AuMn₂N(112̄0) [R3̄m], 8.6 Å film / PBEsol / surface energy 1.91 J/m²
Sc2Co3Ga5 [Ibam] / r2SCAN / Vzz(Sc) 3.88 ×10²¹ V/m² / EFG asymmetry parameter η at the Sc site 0.13 / absolute value of eQV_zz/h at the scandium nucleus 20.6 MHz / highest-frequency Sc NQR line 4.42 MHz
Ni₄Co₃Hf₂ [Fmmm] / r2SCAN / average volume per atom 12.6 Å^3/atom
C6H16Cl2GeP2 [C2/c] / r2SCAN+rVV10 / effective mass of electrons at an angle of 3° to the crystallographic c axis 1.1 m_0 / effective electron mass at 3° to the a* axis 1.7 m_0 / electron effective mass me* along the b direction 2.4 m_0
RbLa2CoO5 [P4/mbm] / HSE06 / theoretical lowest direct bandgap 3.16 eV
γ-Li₃PO₄ / r2SCAN / magnetic moment 0.00 μB/atom
CuAu-ordered AlCuS₂ / r2SCAN / average QTAIM atomic volume of Cu 13.6 Å3 / average QTAIM atomic volume of Al 5.3 Å3 / average QTAIM atomic volume of S 27.2 Å3
L12 Ru₃Nb / r2SCAN / mean vibrational wavenumber of the Nb sublattice 150 1/cm / mean vibrational wavenumber of the Ru sublattice 155 1/cm
CdBa₂TeO₆ [R3̄] / r2SCAN / average Bader charge of Ba 1.61 e / average Bader charge of Cd 1.40 e / average Bader charge of Te 3.40 e / average Bader charge of O -1.34 e
AlGaSrSe₄ [P4/nbm], point defect V_Sr[0], Sr-rich / r2SCAN+rVV10 / defect formation enthalpy ΔHf 7.67 eV
(H₃O)Cl·5H₂O [Pbcm] / r2SCAN + spin-orbit coupling / SOC-induced valence-band spin splitting 0.00 meV / spin-splitting parameter α of the valence band 0.00 eV Å / spin-orbit-induced spin splitting in the conduction band 0.00 meV / spin-splitting strength α in the conduction band 0.00 eV Å
TiSc₂Si₃ [Cmcm] / r2SCAN / density 3.63 g/cm^3 / formation energy ΔEcp relative to the most competing phases 27 meV atom⁻¹ / cohesive energy (E_coh) 5.27 eV atom⁻¹ / D(EF) 0.42 per eV per atom